Simulation summary

- monoclinic (I2)(AsF6) (No. 12): r2SCAN+rVV10 shifted to the HSE06 gap static refractive index n(0) 2.00, ε∞ 4.01, 589 nm refractive index 2.38, birefringence Δn at long wavelengths 0.716, birefringence Δn at 589 nm 1.454, direct optical absorption onset E_onset at 1 μm⁻¹ 1.62 eV
- Ba2PrPaS6 (P21/c): r2SCAN+rVV10 shifted to the HSE06 gap static refractive index n(0) 2.37, ε∞ 5.59, 589 nm refractive index 2.52, birefringence Δn at long wavelengths 0.018, birefringence Δn at 589 nm 0.023, Abbe number Vd 10
- Mn2P2O7 (P21/c): r2SCAN+U shifted to the HSE06 gap static refractive index n(0) 1.69, ε∞ 2.86, 589 nm refractive index 1.71, birefringence Δn at long wavelengths 0.019, birefringence Δn at 589 nm 0.020, Abbe number Vd 67 [observed: Mn2P2O7 (C2/m): refractive index 1.695 (at 589 nm)]
- orthorhombic K2ThTe3O12 (No. 62): r2SCAN shifted to the HSE06 gap static refractive index n(0) 1.85, ε∞ 3.44, 589 nm refractive index 1.89, birefringence Δn at long wavelengths 0.045, birefringence Δn at 589 nm 0.047, Abbe number Vd 32
- trigonal Rb3Pb2PaO6 (No. 164): r2SCAN shifted to the HSE06 gap static refractive index n(0) 2.01, ε∞ 4.02, 589 nm refractive index 2.08, birefringence Δn at long wavelengths 0.037, birefringence Δn at 589 nm 0.053, Abbe number Vd 17
- triclinic CaLaFeWO6 (No. 1): r2SCAN+U shifted to the HSE06 gap static refractive index n(0) 2.26, ε∞ 5.11, 589 nm refractive index 2.47, birefringence Δn at long wavelengths 0.062, birefringence Δn at 589 nm 0.166, direct optical absorption onset E_onset at 1 μm⁻¹ 2.12 eV
- LiN3O4·2H2O (C2/c): r2SCAN+rVV10 shifted to the HSE06 gap static refractive index n(0) 1.68, ε∞ 2.81, 589 nm refractive index 1.72, birefringence Δn at long wavelengths 0.412, birefringence Δn at 589 nm 0.468, Abbe number Vd 22
- monoclinic Li3Ti3VO8 (No. 12): r2SCAN+U shifted to the HSE06 gap static refractive index n(0) 2.51, ε∞ 6.31, birefringence Δn at long wavelengths 0.902, birefringence Δn at 589 nm 0.521, direct optical absorption onset E_onset at 1 μm⁻¹ 1.33 eV
- double perovskite Sr2ScReO6: r2SCAN shifted to the HSE06 gap static refractive index n(0) 2.83, ε∞ 8.02, 589 nm refractive index 1.37, birefringence Δn at long wavelengths 0.699, birefringence Δn at 589 nm 2.046, direct optical absorption onset E_onset at 1 μm⁻¹ 1.35 eV
- cubic Fr2KLaCl6 (No. 225): r2SCAN+rVV10 shifted to the HSE06 gap static refractive index n(0) 1.65, ε∞ 2.71, 589 nm refractive index 1.67, Abbe number Vd 42, direct optical absorption onset E_onset at 1 μm⁻¹ 6.33 eV, computed absorption onset relative to the band gap 0.11 eV
- monoclinic CsTi2(PO3F)2(PO4)F2 (No. 13): r2SCAN shifted to the HSE06 gap static refractive index n(0) 1.64, ε∞ 2.68, 589 nm refractive index 1.67, birefringence Δn at long wavelengths 0.053, birefringence Δn at 589 nm 0.063, Abbe number Vd 28
- rhombohedral Ba3PbUS6 (No. 167): r2SCAN+rVV10 shifted to the HSE06 gap static refractive index n(0) 2.30, ε∞ 5.27, 589 nm refractive index 2.40, birefringence Δn at long wavelengths 0.120, birefringence Δn at 589 nm 0.136, direct optical absorption onset E_onset at 1 μm⁻¹ 2.57 eV
- orthorhombic Rb4Cl3F (No. 65): r2SCAN+rVV10 shifted to the HSE06 gap static refractive index n(0) 1.53, ε∞ 2.34, 589 nm refractive index 1.54, birefringence Δn at long wavelengths 0.004, birefringence Δn at 589 nm 0.004, Abbe number Vd 54
- orthorhombic Rb2Ni2CoS4 (No. 69): r2SCAN shifted to the HSE06 gap static refractive index n(0) 2.37, ε∞ 5.63, 589 nm refractive index 2.61, birefringence Δn at long wavelengths 0.233, birefringence Δn at 589 nm 0.335, direct optical absorption onset E_onset at 1 μm⁻¹ 2.43 eV
- Ni2FeAsO6 (R3): r2SCAN+U shifted to the HSE06 gap static refractive index n(0) 2.17, ε∞ 4.72, 589 nm refractive index 2.27, birefringence Δn at long wavelengths 0.028, birefringence Δn at 589 nm 0.034, Abbe number Vd 14
- monoclinic K2Na3H5 (No. 12): r2SCAN shifted to the HSE06 gap static refractive index n(0) 1.62, ε∞ 2.63, 589 nm refractive index 1.67, birefringence Δn at long wavelengths 0.006, birefringence Δn at 589 nm 0.008, Abbe number Vd 19
- AuClF2 (Pnna): r2SCAN+rVV10 shifted to the HSE06 gap static refractive index n(0) 2.02, ε∞ 4.08, 589 nm refractive index 2.10, birefringence Δn at long wavelengths 0.291, birefringence Δn at 589 nm 0.335, Abbe number Vd 16
- trigonal Tl2PdPt3S6 (No. 164): r2SCAN shifted to the HSE06 gap static refractive index n(0) 4.13, ε∞ 17.1, 589 nm refractive index 2.66, birefringence Δn at long wavelengths 0.133, birefringence Δn at 589 nm 0.036, direct optical absorption onset E_onset at 1 μm⁻¹ 0.84 eV
- rhombohedral Tl2ZnSnF6 (No. 148): r2SCAN shifted to the HSE06 gap static refractive index n(0) 1.90, ε∞ 3.60, 589 nm refractive index 1.96, birefringence Δn at long wavelengths 0.020, birefringence Δn at 589 nm 0.030, Abbe number Vd 20
- CsRbKBi (F-43m): r2SCAN+rVV10 shifted to the HSE06 gap static refractive index n(0) 2.77, ε∞ 7.65, 589 nm refractive index 3.38, direct optical absorption onset E_onset at 1 μm⁻¹ 1.09 eV, computed absorption onset relative to the band gap 0.05 eV, direct optical absorption onset E_onset at 10 μm⁻¹ 1.75 eV
- monoclinic Ag2BiScSe4 (No. 10): r2SCAN shifted to the HSE06 gap static refractive index n(0) 3.58, ε∞ 12.8, 589 nm refractive index 5.05, birefringence Δn at long wavelengths 0.357, birefringence Δn at 589 nm 1.304, direct optical absorption onset E_onset at 1 μm⁻¹ 1.84 eV
- orthorhombic Y2PoSe2 (No. 71): r2SCAN shifted to the HSE06 gap + spin-orbit coupling static refractive index n(0) 2.72, ε∞ 7.41, 589 nm refractive index 3.63, birefringence Δn at long wavelengths 0.337, birefringence Δn at 589 nm 1.274, direct optical absorption onset E_onset at 1 μm⁻¹ 2.08 eV
- tetragonal YBi2O4At (No. 123): r2SCAN shifted to the HSE06 gap + spin-orbit coupling static refractive index n(0) 2.83, ε∞ 8.02, 589 nm refractive index 2.82, birefringence Δn at long wavelengths 0.320, birefringence Δn at 589 nm 0.054, direct optical absorption onset E_onset at 1 μm⁻¹ 0.76 eV
- monoclinic K2Ag2GeBr6 (No. 12): r2SCAN+rVV10 shifted to the HSE06 gap static refractive index n(0) 2.06, ε∞ 4.23, 589 nm refractive index 2.18, birefringence Δn at long wavelengths 0.101, birefringence Δn at 589 nm 0.123, Abbe number Vd 9.2
- BaCaCdSb2 (Cmc21): r2SCAN+rVV10 shifted to the HSE06 gap static refractive index n(0) 3.25, ε∞ 10.6, 589 nm refractive index 4.29, birefringence Δn at long wavelengths 0.134, birefringence Δn at 589 nm 0.464, direct optical absorption onset E_onset at 1 μm⁻¹ 1.35 eV
- beta-bismuth tantalate: r2SCAN shifted to the HSE06 gap + spin-orbit coupling static refractive index n(0) 2.32, ε∞ 5.39, 589 nm refractive index 2.41, birefringence Δn at long wavelengths 0.089, birefringence Δn at 589 nm 0.101, Abbe number Vd 20
- KAs (P212121): r2SCAN+rVV10 shifted to the HSE06 gap static refractive index n(0) 2.62, ε∞ 6.89, 589 nm refractive index 2.97, birefringence Δn at long wavelengths 0.502, birefringence Δn at 589 nm 0.286, direct optical absorption onset E_onset at 1 μm⁻¹ 1.39 eV
- orthorhombic Ag2AlF5 (No. 71): r2SCAN shifted to the HSE06 gap static refractive index n(0) 1.59, ε∞ 2.54, 589 nm refractive index 1.61, birefringence Δn at long wavelengths 0.066, birefringence Δn at 589 nm 0.075, Abbe number Vd 48
- tetragonal Mg14CoAlO16 (No. 123): r2SCAN+U shifted to the HSE06 gap static refractive index n(0) 1.75, ε∞ 3.07, 589 nm refractive index 1.77, birefringence Δn at long wavelengths 0.005, birefringence Δn at 589 nm 0.006, direct optical absorption onset E_onset at 1 μm⁻¹ 5.05 eV
- rhombohedral Ni2FeSbO6 (No. 146): r2SCAN+U shifted to the HSE06 gap static refractive index n(0) 2.12, ε∞ 4.51, 589 nm refractive index 2.20, birefringence Δn at long wavelengths 0.027, birefringence Δn at 589 nm 0.030, Abbe number Vd 18
- Cs2BaSn2Se4 (C2/m): r2SCAN+rVV10 shifted to the HSE06 gap static refractive index n(0) 2.66, ε∞ 7.06, 589 nm refractive index 3.77, birefringence Δn at long wavelengths 0.498, birefringence Δn at 589 nm 3.026, direct optical absorption onset E_onset at 1 μm⁻¹ 1.41 eV
- SrPuO2(TeO3)2 (C2/m): r2SCAN+rVV10 shifted to the HSE06 gap static refractive index n(0) 2.00, ε∞ 4.00, 589 nm refractive index 2.06, birefringence Δn at long wavelengths 0.199, birefringence Δn at 589 nm 0.199, Abbe number Vd 20